Calculations on MnNi2Zn (Fm-3m) with DFT (r2SCAN) yield a unit cell volume of 190.2 Å³ and a number of formula units Z of 4.
Calculations on rhombohedral Y2Pt3Zn (#166) with AM05 yield a conventional cell volume (hexagonal axes, 18 atoms) of 322.4 Å³.